Ni2SeTe2 in #2
functional: PBEsol
conventional cell volume: 196.2 Å³
number of atoms in the cell: 10

Ag7F48GdV8 in #12
functional: r2SCAN
conventional cell volume: 1953 Å³
number of atoms in the cell: 128
volume per atom: 15.26 Å³

Ac2B2La4N7 in #12
functional: r2SCAN+rVV10
conventional cell volume (Z = 2): 486.3 Å³

CrPt2 in #71
functional: HSE06
remark: not the ground state; doubtful
conventional cell volume (6 atoms): 82.75 Å³

FeTe3 in #11
functional: rev-vdW-DF2
conventional cell volume: 197.4 Å³
number of atoms in the cell: 8
volume per atom: 24.67 Å³

RbBaPS4 in Pnma
functional: r2SCAN+rVV10
conventional cell volume: 771.1 Å³
number of formula units Z: 4

defect stannite HgIn2Te4
functional: r2SCAN+rVV10
conventional cell volume (Z = 2): 489.4 Å³

MnFeNi4Pt2 in P-4m2
functional: PBE
conventional cell volume: 101.2 Å³
number of formula units Z: 1

BaHgS2 in Pmc21
functional: PBE0
conventional cell volume: 454.9 Å³
number of formula units Z: 4

FeO6TaZr in #102
functional: r2SCAN+U
conventional cell volume (Z = 2): 211.0 Å³

P2SeTeZr2 in #44
functional: MACE-MPA-0 (machine-learned potential)
conventional cell volume: 249.5 Å³
number of atoms in the cell: 12
volume per atom: 20.79 Å³

O6TiV2 in #31
functional: r2SCAN+U
conventional cell volume: 182.0 Å³
number of formula units Z: 2

Cu2SeTe in #187
functional: optB88-vdW
conventional cell volume: 76.97 Å³
number of formula units Z: 1
volume per atom: 19.24 Å³

burnt lime (CaO) in #194
functional: PBEsol
conventional cell volume (4 atoms): 54.00 Å³
volume per atom: 13.50 Å³

HfO5W in #107
functional: MACE-MPA-0 (machine-learned potential)
conventional cell volume: 279.5 Å³
number of formula units Z: 2

Cu3Pd5Sn3 in Cm
functional: PBEsol
conventional cell volume: 336.1 Å³
number of atoms in the cell: 22